[r²SCAN] Rb2SrPuO6 (space group Fm-3m): 2p-projected electron count per O site in the occupied bands = 4.7, VBM-referenced center of mass of the occupied O 2p partial DOS = -1.66 eV
[r²SCAN] Hf4Zn3In (space group Pmmm): 5p-projected electron count per In site in the occupied bands = 2.7, mean energy of the filled indium 5p states measured from the Fermi level = -2.93 eV
[r²SCAN] KAtF₂ (space group R3̄m): 3p-projected electron count per K site in the occupied bands = 6.0, VBM-referenced center of mass of the occupied K 3p partial DOS = -12.61 eV, 6p-projected electron count per At site in the occupied bands = 4.4, VBM-referenced center of mass of the occupied At 6p partial DOS = -1.56 eV, 2p-projected electron count per F site in the occupied bands = 5.6, VBM-referenced center of mass of the occupied F 2p partial DOS = -4.27 eV
[r²SCAN+rVV10] TcClF3 (space group Cmmm): 4d-projected electron count per Tc site in the occupied bands = 4.8, VBM-referenced center of mass of the occupied Tc 4d partial DOS = -3.68 eV, 3p-projected electron count per Cl site in the occupied bands = 5.0, VBM-referenced center of mass of the occupied Cl 3p partial DOS = -3.96 eV, 2p-projected electron count per F site in the occupied bands = 5.5, VBM-referenced center of mass of the occupied F 2p partial DOS = -4.09 eV
[r²SCAN] SrPtSnGe2 (space group I4mm): 4s-projected electron count per Ge site in the occupied bands = 1.6, mean energy of the filled germanium 4s states measured from the Fermi level = -8.43 eV, 4p-projected electron count per Ge site in the occupied bands = 2.9, mean energy of the filled germanium 4p states measured from the Fermi level = -3.40 eV
[r²SCAN] NbFeGe (space group Pnma): 4p-projected electron count per Ge site in the occupied bands = 3.1, mean energy of the filled germanium 4p states measured from the Fermi level = -4.02 eV
[r²SCAN] La₃Ni₃Si₇ (space group Amm2): 3p-projected electron count per Si site in the occupied bands = 2.8, mean energy of the filled silicon 3p states measured from the Fermi level = -3.62 eV
[r²SCAN+U] BaCu(SeO3)2 (space group Pmn21): 5p-projected electron count per Ba site in the occupied bands = 6.0, VBM-referenced center of mass of the occupied Ba 5p partial DOS = -10.64 eV, 3d-projected electron count per Cu site in the occupied bands = 9.2, VBM-referenced center of mass of the occupied Cu 3d partial DOS = -3.36 eV, 4p-projected electron count per Se site in the occupied bands = 2.2, VBM-referenced center of mass of the occupied Se 4p partial DOS = -4.93 eV
[r²SCAN] LaGa₂Sn₂ (space group Cmcm): 5d-projected electron count per La site in the occupied bands = 2.4, mean energy of the filled lanthanum 5d states measured from the Fermi level = -2.59 eV, 4f-projected electron count per La site in the occupied bands = 0.2, mean energy of the filled lanthanum 4f states measured from the Fermi level = -1.38 eV, 4s-projected electron count per Ga site in the occupied bands = 1.2, mean energy of the filled gallium 4s states measured from the Fermi level = -5.87 eV
[r²SCAN] YFe₂SiC (space group Cmcm): 4d-projected electron count per Y site in the occupied bands = 2.2, 3d-projected electron count per Fe site in the occupied bands = 6.8, mean energy of the filled iron 3d states measured from the Fermi level = -2.77 eV, 3p-projected electron count per Si site in the occupied bands = 3.1, mean energy of the filled silicon 3p states measured from the Fermi level = -3.74 eV, 2p-projected electron count per C site in the occupied bands = 3.3
[r²SCAN+U] tavorite Li₂FeV(PO₄)₂F₂: 2p-projected electron count per O site in the occupied bands = 5.1, VBM-referenced center of mass of the occupied O 2p partial DOS = -4.17 eV, 2p-projected electron count per F site in the occupied bands = 5.7, VBM-referenced center of mass of the occupied F 2p partial DOS = -5.31 eV
[r²SCAN+rVV10] KAs₄O₆Br (space group P6/mmm): 3p-projected electron count per K site in the occupied bands = 6.0, VBM-referenced center of mass of the occupied K 3p partial DOS = -12.05 eV, 4s-projected electron count per As site in the occupied bands = 1.4, VBM-referenced center of mass of the occupied As 4s partial DOS = -7.42 eV, 4p-projected electron count per As site in the occupied bands = 1.7, VBM-referenced center of mass of the occupied As 4p partial DOS = -4.46 eV